First-principles data

* BiAlCrO6 (#102), at a temperature of 300 K: r2SCAN lattice thermal conductivity 9.4 W/(m K), monoisotopic lattice thermal conductivity 9.4 W/(m K), lattice contribution to the thermal conductivity with 100 nm grains 5.8 W/(m K), phonon thermal diffusivity 3.3 mm²/s, constant-volume heat capacity 2.87 MJ/(m³ K), heat-capacity-weighted anharmonic linewidth-to-frequency ratio in percent 1.5